Calculations on rocksalt TlBr with DFT-r2SCAN yield a unit cell volume (Z = 4) of 298.6 Å³.

With rev-vdW-DF2, we obtain for MoVSn2Se8 (Pm) a unit cell volume (Z = 1) of 279.4 Å³.

Calculations on tetragonal BaHfO₂S (P4/mmm, tetragonal) with DFT-PBEsol yield a unit cell volume of 89.33 Å³ and a number of formula units Z of 1.

Calculations on tetragonal La₂Zn₅In₃ (P4̄m2, tetragonal) with DFT-PBEsol yield a unit cell volume of 214.4 Å³, a number of atoms in the cell of 10 and a volume per atom of 21.44 Å³.

With DFT-r2SCAN, we obtain for rhombohedral Zn₂SnGeO₆ (R3, rhombohedral) a unit cell volume (hexagonal axes) of 318.3 Å³ and a number of atoms in the cell of 30.

Calculations on tetragonal KOH·2H₂O (P4₂mc, tetragonal) with r2SCAN+rVV10 yield a unit cell volume of 153.2 Å³, a number of formula units Z of 2 and a volume per atom of 8.510 Å³.

With PBE+D3(BJ), we obtain for MgCdZn6O8 (Cm) a unit cell volume (32 atoms) of 404.8 Å³.

With DFT-r2SCAN, we obtain for orthorhombic NiAl₂Cu₃ (Pmmm, orthorhombic) a unit cell volume of 71.85 Å³, a number of formula units Z of 1 and a volume per atom of 11.98 Å³.

With MACE-MPA-0 (machine-learned potential), we obtain for tetragonal ordered Zn₀.₅Cd₀.₅O (P4/mmm, tetragonal) a unit cell volume of 48.23 Å³ and a number of atoms in the cell of 4.

With r2SCAN+SOC, we obtain for BaScCu2Si2 (P-3m1) a unit cell volume of 120.3 Å³ and a number of atoms in the cell of 6.

Calculations on SnSi2O6 (C2) with rigid-ion Morse (force field) yield a unit cell volume of 266.8 Å³ and a number of atoms in the cell of 18.

With DFT-PBEsol, we obtain for rhombohedral CoSnO₃ (R32, rhombohedral) a unit cell volume (hexagonal axes) of 335.8 Å³, a number of formula units Z of 6 and a volume per atom of 11.19 Å³.

Calculations on CaH (R-3m) with rev-vdW-DF2 yield a unit cell volume (hexagonal axes) of 240.5 Å³ and a number of atoms in the cell of 12.

Calculations on orthorhombic Cs₂CoPd₂Se₄ (Fmmm, orthorhombic) with DFT-HSE06 yield a unit cell volume (Z = 4) of 1076 Å³ and a volume per atom of 29.88 Å³.

Calculations on tetragonal LaRuRhAs₂ (I4̄m2, tetragonal) with vdW-DF2 yield a unit cell volume (Z = 2) of 214.3 Å³.

With MACE-MPA-0 (machine-learned potential), we obtain for orthorhombic Ir₂NiRhAl₈ (C222, orthorhombic) a unit cell volume of 382.0 Å³ and a number of atoms in the cell of 24.